Computed values

Mg₂Cd₄TeSe₅ (P1, No. 1) by r²SCAN => unit cell volume (Z = 1) 348.3 Å³
Li₂Ta₄O₁₁ (R3̄c, No. 167) by r²SCAN => cell volume (hexagonal axes, 102 atoms) 1225 Å³